DFT-PBE predicts that trigonal InGa2N3 [P-3m1] has a unit cell volume (Z = 1) of 65.07 Å³. rVV10 predicts that tetragonal InTiP2 [P4/mmm] has a unit cell volume (Z = 1) of 76.65 Å³. EAM (force field) predicts that cubic Co2FeTi [Fm-3m] has a unit-cell volume (Z = 4) of 200.8 Å³. r2SCAN+rVV10 gives tetragonal HfBa2O4 [I4/mmm] a cell volume (Z = 2) of 231.4 Å³. MACE-MPA-0 (machine-learned potential) predicts that orthorhombic SnS [Pnma] has a unit cell volume (Z = 4) of 209.1 Å³ and a volume per atom of 26.13 Å³. DFT-PBE gives tetragonal Zn2CuNbZr2 [P4/mmm] a cell volume of 103.5 Å³ and a number of atoms in the cell of 6. DFT-PBEsol gives Mn5In2Al [I4/mmm] a cell volume (Z = 2) of 221.0 Å³. MACE-MPA-0 (machine-learned potential) gives cubic SnAgLaSr [F-43m] a cell volume V (Z = 4) of 478.0 Å³. DFT-HSE06 gives orthorhombic GaAgTeS [I212121] a volume of the conventional unit cell of 416.7 Å³ and a number of formula units Z of 4. HSE06+D3 predicts that trigonal GaAl3S4F4 [P3m1] has a unit cell volume (12 atoms) of 235.3 Å³. DFT-r2SCAN predicts that rhombohedral AgCu4Sr [R3m] has a volume of the conventional unit cell (hexagonal axes) of 306.6 Å³ and a number of atoms in the cell of 18. SevenNet-0 (machine-learned potential) gives Sc3RhAl3Sn2 [P-62m] a volume of the conventional unit cell (9 atoms) of 178.4 Å³. r2SCAN+rVV10 gives rhombohedral Ti2AsTe2 [R-3m] a unit cell volume (hexagonal axes, 15 atoms) of 345.5 Å³. DFT-PBEsol gives tetragonal SnGa6 [P4/nbm] a cell volume (Z = 2) of 270.9 Å³. optB88-vdW predicts that Gd2O3 [Ia-3] has a unit cell volume (Z = 16) of 1269 Å³. DFT-r2SCAN gives tetragonal Mn2Sr3O7 [I4/mmm] a unit cell volume of 288.0 Å³ and a number of atoms in the cell of 24. GFN1-xTB (tight binding) gives tetragonal Ti3TaC2N2 [I4/mmm] a unit cell volume (Z = 2) of 143.2 Å³ and a volume per atom of 8.952 Å³. DFT-r2SCAN predicts that RbSrCaNF2 [P3m1] has a cell volume V (6 atoms) of 110.8 Å³ and a volume per atom of 18.47 Å³. SCAN gives tetragonal BiLaO2Br2 [P4mm] a conventional cell volume (Z = 1) of 129.0 Å³. DFT-r2SCAN predicts that La2Rh4IrSb3 [P-4m2] has a unit-cell volume (10 atoms) of 210.3 Å³. DFT (LDA) gives monoclinic Cd4SSeTe2 [Cm] a volume of the unit cell (16 atoms) of 458.2 Å³. DFT-r2SCAN gives monoclinic Sc4AsPTe2 [P2/m] a conventional cell volume (Z = 1) of 179.4 Å³ and a volume per atom of 22.42 Å³. DFT-PBEsol predicts that tetragonal MgBF4I [P42/ncm] has a conventional cell volume of 483.8 Å³ and a number of formula units Z of 4. DFT-HSE06 gives tetragonal AlAu2Mg [P4/mmm] a unit cell volume of 67.65 Å³ and a number of formula units Z of 1. r2SCAN+rVV10 gives C12H28N6NiS2 [P-1] a unit-cell volume (Z = 1) of 417.0 Å³ and a volume per atom of 8.510 Å³. HSEsol predicts that HgIn4Se3 [Pmn21] has a unit-cell volume of 509.4 Å³, a number of formula units Z of 2 and a volume per atom of 31.84 Å³. TPSS gives ZrHfNb2N4 [P3m1] a volume of the conventional unit cell (8 atoms) of 91.09 Å³. DFT-r2SCAN predicts that orthorhombic Au8PdY2 [Immm] has a unit cell volume (Z = 2) of 431.2 Å³. SevenNet-0 (machine-learned potential) gives monoclinic La2Ba2O2S3 [C2/m] a cell volume V of 480.3 Å³ and a number of formula units Z of 2. r2SCAN+rVV10 predicts that orthorhombic AuLaSrTe3 [Pnma] has a cell volume of 771.6 Å³ and a number of formula units Z of 4. MS-B86bl gives InTiGa2 [P4/mmm] a conventional cell volume of 69.91 Å³ and a number of formula units Z of 1. DFT-PBEsol predicts that orthorhombic Al2PtNiO8 [Pmmm] has a cell volume V (Z = 1) of 113.4 Å³.